First-principles data

crystal  space group  theory  result
AgFeO(SeO3)  P21/c  r2SCAN+U+rVV10  magnetic moment 0.00 μB/formula unit
Ti2C  Fd-3m  r²SCAN  total magnetic moment 0.00 μB/formula unit